Task: estimate the r²SCAN+rVV10 result for melt-quenched amorphous 43.9Bi2O3·44.6ZrO2·11.5BaO (remark: a learned potential made the glass; the cells have voids; this method failed its lab check; its conductivities tend to be low).
Answer: thermal diffusivity α at 300 K 0.262 mm²/s